## Ba2PrSbO6 in R-3
the free ion's multiplets results
free-ion μ_eff of the f ion at 300 K: 3.6 Bohr magnetons